LuOF (P21/c) was studied in SevenNet-0 (machine-learned potential), where its formation energy from the elements equals -4.0 eV/atom.
Within PBEsol, Sn2Pb5Se7 (Immm) (Immm order with 48% unlike pairs) is found to have a formation energy from the elements of -0.5 eV/atom.
Pb2CaBiBr2Cl (P4/mmm) was studied in LDA, where its formation energy from the elements equals -1.0 eV/atom.
In3Pd4Mg2 (P-3m1) was studied in r²SCAN, where its formation energy from the elements equals -0.6 eV/atom.
Within r²SCAN, NiPtZn (C2/m) is found to have a formation energy from the elements of -0.4 eV/atom.
CuCaBaF7 (P21/c) was studied in r²SCAN, where its formation energy from the elements equals -3.2 eV/atom.
Within HSE06, PtZnAg2O4 (P2/m) is found to have a formation energy from the elements of -0.6 eV/atom.
Bi2TeSe2 (R-3m) was studied in HSE06+D3, where its formation energy from the elements equals -0.4 eV/atom.
Within AM05, Ni13Nd3B2 (P6/mmm) is found to have a formation energy from the elements of -0.4 eV/atom.
Within HSE06, ordered In2.5Al0.5Sb0.5P3.5 (R3m) (remark: doubtful: it includes the strain energy of another functional's geometry) is found to have a formation energy from the elements of -0.2 eV/atom.
Within r²SCAN, AgRu4Zr5 (P4/mmm) is found to have a formation energy from the elements of -0.6 eV/atom.
Within HSE06, GePo3O8 (Ia-3) is found to have a formation energy from the elements of -1.1 eV/atom.
Within r2SCAN-L, NbW3Ru2C3 (P3m1) (remark: doubtful: it includes the strain energy of another functional's geometry) is found to have a formation energy from the elements of 0.1 eV/atom.
TaHf3N (Pm-3m) was studied in r²SCAN, where its formation energy from the elements equals -0.8 eV/atom.
Be4SeO7 (R3) was studied in HSE06, where its formation energy from the elements equals -1.2 eV/atom.
Within r²SCAN, VMgAgO4 (Pnma) is found to have a formation energy from the elements of -2.2 eV/atom.
Within PBEsol, In3Sc2YTe6 (C2/m) is found to have a formation energy from the elements of -0.9 eV/atom.
AcWN3 (R3c) was studied in r²SCAN, where its formation energy from the elements equals -1.2 eV/atom.
Within PBEsol, SnNi4Gd (Cmmm) is found to have a formation energy from the elements of -0.4 eV/atom.
Within r²SCAN, MoBC (Cmcm) is found to have a formation energy from the elements of 0.3 eV/atom.
CaPtP2O7 (Imma) was studied in r²SCAN, where its formation energy from the elements equals -2.3 eV/atom.
Within r2SCAN+D4, Si2O (P63/mmc) is found to have a formation energy from the elements of -1.1 eV/atom.
Within r²SCAN, CuY2As (Amm2) is found to have a formation energy from the elements of -0.9 eV/atom.
Mg5SrSb4 (P-3m1) was studied in r2SCAN+rVV10, where its formation energy from the elements equals -0.7 eV/atom.